{"formula": "CaLu2Au3", "sg": "No. 123", "xc": "PET-MAD-S 1.6 (machine-learned potential)", "lowest optical phonon at the zone centre (negative if imaginary) [cm⁻¹]": 38.42}
{"formula": "RbAg3Te2", "sg": "No. 164", "case": "+0.8% (0001) biaxial strain", "xc": "GGA-PBEsol", "lowest optical phonon at the zone centre (negative if imaginary) [cm⁻¹]": 40.57, "mean electronic relative permittivity": 6.045, "long-wavelength refractive index (mean over directions)": 2.459, "birefringence (extraordinary less ordinary index)": -0.172}